First-principles data

According to r2SCAN, Nd4O4Se3 [Amm2] (at 600 K) has a median group velocity v$_{g}$ of the heat carriers in the most thermally resistive direction of 1.8 km/s and a median relaxation time τ of the heat carriers in the most thermally resistive direction of 11 ps.
According to r2SCAN+rVV10, barium lanthanum indium sulfide (Ba$_{2}$LaInS$_{5}$) [Cmc2$_{1}$, #36] (calculated at 600 K) has a median group velocity of heat-carrying phonons along the direction of highest thermal conductivity of 1.3 km/s and a κ-weighted median phonon lifetime for transport along the most conductive direction of 2.3 ps.
At the r2SCAN level, ZrSi2-type HfSi$_{2}$ (calculated at 300 K) shows a median group velocity of heat-carrying phonons along the direction of highest thermal conductivity of 2.4 km/s and a κ-weighted median phonon lifetime for transport along the most conductive direction of 18 ps.
According to r2SCAN, Ho$_{2}$O$_{6}$S [C2/c, #15] (calculated at 300 K) has a median group velocity of heat-carrying phonons along the direction of highest thermal conductivity of 1.8 km/s and a κ-weighted median phonon lifetime for transport along the most conductive direction of 5.1 ps.
According to r2SCAN, BiSrO$_{2}$F [P2$_{1}$/m, #11] (calculated at 300 K) has a median group velocity of heat-carrying phonons along the direction of highest thermal conductivity of 1.8 km/s and a κ-weighted median phonon lifetime for transport along the most conductive direction of 6.2 ps.
According to r2SCAN, zinc indium oxide (ZnIn$_{2}$O$_{4}$) [Pnma, #62] (calculated at 600 K) has a median group velocity of heat-carrying phonons along the direction of highest thermal conductivity of 2.0 km/s and a κ-weighted median phonon lifetime for transport along the most conductive direction of 3.6 ps.
According to r2SCAN+rVV10, Se$_{2}$S [P2$_{1}$, #4] (calculated at 300 K) has a median group velocity of heat-carrying phonons along the direction of highest thermal conductivity of 1.6 km/s and a κ-weighted median phonon lifetime for transport along the most conductive direction of 5.2 ps.
At the r2SCAN level, calcium scandium oxide (CaSc$_{2}$O$_{4}$) [Pnma, #62] (calculated at 600 K) shows a median group velocity v$_{g}$ of the heat carriers in the most thermally resistive direction of 3.2 km/s and a median relaxation time τ of the heat carriers in the most thermally resistive direction of 2.9 ps.
According to r2SCAN, Mg$_{3}$PdO$_{8}$B$_{2}$ [C2/m, #12] (calculated at 600 K) has a median group velocity v$_{g}$ of the heat carriers in the most thermally resistive direction of 3.2 km/s and a median relaxation time τ of the heat carriers in the most thermally resistive direction of 8.8 ps.
According to r2SCAN, Mg2AlO2(BO3) [Pbam] (at 300 K) has a median group velocity of heat-carrying phonons along the direction of highest thermal conductivity of 4.2 km/s and a κ-weighted median phonon lifetime for transport along the most conductive direction of 4.3 ps.
At the r2SCAN+rVV10 level, aluminum selenide (Al$_{2}$Se$_{3}$) [P3m1, #156] (calculated at 600 K) shows a median group velocity v$_{g}$ of the heat carriers in the most thermally resistive direction of 1.8 km/s and a median relaxation time τ of the heat carriers in the most thermally resistive direction of 39 ps.
According to r2SCAN, calcium tin iridium oxide (CaSnIrO$_{6}$) [P$\bar{3}$1c, #163] (calculated at 300 K) has a median group velocity of heat-carrying phonons along the direction of highest thermal conductivity of 2.2 km/s and a κ-weighted median phonon lifetime for transport along the most conductive direction of 13 ps.
According to r2SCAN, B$_{2}$O$_{3}$-I (calculated at 300 K) has a median group velocity of heat-carrying phonons along the direction of highest thermal conductivity of 2.8 km/s and a κ-weighted median phonon lifetime for transport along the most conductive direction of 4.5 ps.
According to r2SCAN+U+rVV10, MoO$_{5}$P [P4/n, #85] (calculated at 300 K) has a median group velocity v$_{g}$ of the heat carriers in the most thermally resistive direction of 2.1 km/s and a median relaxation time τ of the heat carriers in the most thermally resistive direction of 11 ps.
At the r2SCAN+rVV10 level, palladium chromium oxide (Pd$_{2}$CrO$_{6}$) [P$\bar{1}$, #2] (calculated at 300 K) shows a median group velocity v$_{g}$ of the heat carriers in the most thermally resistive direction of 1.6 km/s and a median relaxation time τ of the heat carriers in the most thermally resistive direction of 30 ps.
At the r2SCAN+rVV10 level, WMoTe2Se2 [P3m1] (at 600 K) shows a median group velocity v$_{g}$ of the heat carriers in the most thermally resistive direction of 1.3 km/s and a median relaxation time τ of the heat carriers in the most thermally resistive direction of 88 ps.